Calculated properties

At the r2SCAN, initial state alone level, Cu2ZnSiS4 (P-42_1m) (element: S) shows a mean initial-state E_B(S 2p3/2) of 161.89 eV and a range of initial-state S 2p3/2 binding energies across sites of 0.67 eV.